Simulation summary

Ac1 Lu1 S3 (Pnma) / r²SCAN+rVV10 / magnetic moment per formula unit 0.00 μB
Ge9 La15 O1 (P6_3mc) / r2SCAN (remark: the magnetic order is undecided) / magnetic moment per formula unit 2.71 μB
Bi2 Br2 Mg1 Mn1 S4 (C2/m) / HSE06 (remark: not the ground state) / magnetic moment per formula unit 5.0 μB
Ag7 Au1 Pd4 (P-1) / r²SCAN+rVV10 / magnetic moment per formula unit 0.00 μB
Ca1 Hf3 O7 (Cmcm) / HSE06 / magnetic moment per formula unit 0.00 μB
La3Nb2N6 (I4/mmm) / r2SCAN / magnetic moment per formula unit 0.00 μB
Si4TeS3 (P-1) / r²SCAN+D4 / magnetic moment per formula unit 0.00 μB
C2 Hf3 N1 (P-3m1) / r2SCAN / magnetic moment per formula unit 0.00 μB
CuAsO4 (C2/c) / PBEsol / magnetic moment per formula unit 0.00 μB
B33 HfNi (Cmcm) / r2SCAN / magnetic moment per formula unit 0.00 μB
Ce2 Co15 Mn2 (R-3m) / r2SCAN / magnetic moment per formula unit 29.15 μB
N3 Nb1 Sn1 Sr1 (Cc) / r2SCAN / magnetic moment per formula unit 0.00 μB